According to PBE+U, GdCu10P4 (C2/m) has a conventional cell volume (60 atoms) of 837.6 Å³ and a volume per atom of 13.96 Å³. At the r2SCAN+D4 level, Bi$_{2}$Se$_{2}$S (R$\bar{3}$m) shows a conventional cell volume (hexagonal axes, Z = 3) of 424.6 Å³.